Computed values

crystal; symmetry; theory; result
Zn6InGa8; R-3, no. 148; r2SCAN meta-GGA; "ε2^inter(3 eV) 9.4; ε2^inter(5 eV) 1.9"
Sc2Pt; Pnma, no. 62; r2SCAN meta-GGA; "ε2^inter(0.5 eV) 69; ε2^inter(0.75 eV) 35; ε2^inter(1 eV) 21; ε2^inter(1.25 eV) 17; ε2^inter(1.5 eV) 19; ε2^inter(2 eV) 18"
SrLaAu2; Amm2; r2SCAN meta-GGA; "ε2^inter(0.5 eV) 75; ε2^inter(0.75 eV) 50; ε2^inter(1 eV) 31; ε2^inter(1.25 eV) 18; ε2^inter(1.5 eV) 14; ε2^inter(2 eV) 7.8"
LaCo4Ga; P-6m2, no. 187; r2SCAN meta-GGA; "ε2^inter(3 eV) 12; ε2^inter(5 eV) 7.5"
Zr2Ni3PtSi4; P-4m2, no. 115; r2SCAN meta-GGA; "ε2^inter(3 eV) 17; ε2^inter(5 eV) 9.3"
Pd4Cu3Ag2; C2/m, no. 12; r2SCAN meta-GGA; "ε2^inter(0.5 eV) 21; ε2^inter(0.75 eV) 26; ε2^inter(1 eV) 34; ε2^inter(1.25 eV) 31; ε2^inter(1.5 eV) 22; ε2^inter(2 eV) 16"
Co2GeAs; P21/c; r2SCAN meta-GGA; "ε2^inter(3 eV) 14; ε2^inter(5 eV) 17"
WMoSn; I4/mmm, no. 139; r2SCAN meta-GGA; "ε2^inter(3 eV) 28; ε2^inter(5 eV) 17"
VCrIr2; P4/mmm, no. 123; r2SCAN meta-GGA; "ε2^inter(3 eV) 27; ε2^inter(5 eV) 11"
ZrTa2NbB4; Pmm2, no. 25; r2SCAN meta-GGA; "ε2^inter(0.5 eV) 32; ε2^inter(0.75 eV) 28; ε2^inter(1 eV) 30; ε2^inter(1.25 eV) 31; ε2^inter(1.5 eV) 28; ε2^inter(2 eV) 18"
La3Pt3Al8; C2/m, no. 12; r2SCAN meta-GGA; "ε2^inter(0.5 eV) 67; ε2^inter(0.75 eV) 43; ε2^inter(1 eV) 38; ε2^inter(1.25 eV) 33; ε2^inter(1.5 eV) 29; ε2^inter(2 eV) 22"
CePt5; P6/mmm; r2SCAN meta-GGA; "ε2^inter(0.5 eV) 54; ε2^inter(0.75 eV) 46; ε2^inter(1 eV) 49; ε2^inter(1.25 eV) 39; ε2^inter(1.5 eV) 37; ε2^inter(2 eV) 26"
Ba4SrBi3O12; Im-3m, no. 229; r2SCAN meta-GGA; "ε2^inter(3 eV) 3.6; ε2^inter(5 eV) 1.4"
Y4As3Se; I4/mmm, no. 139; r2SCAN meta-GGA; "ε2^inter(0.5 eV) 4.5; ε2^inter(0.75 eV) 1.2; ε2^inter(1 eV) 0.44; ε2^inter(1.25 eV) 0.29; ε2^inter(1.5 eV) 1.0; ε2^inter(2 eV) 4.9"
HfPt6Zn5; Cmmm, no. 65; r2SCAN meta-GGA; "ε2^inter(0.5 eV) 36; ε2^inter(0.75 eV) 30; ε2^inter(1 eV) 29; ε2^inter(1.25 eV) 31; ε2^inter(1.5 eV) 21; ε2^inter(2 eV) 19"
Ba2Au4Zn3Al; P-4m2, no. 115; r2SCAN meta-GGA; "ε2^inter(0.5 eV) 94; ε2^inter(0.75 eV) 51; ε2^inter(1 eV) 39; ε2^inter(1.25 eV) 26; ε2^inter(1.5 eV) 23; ε2^inter(2 eV) 16"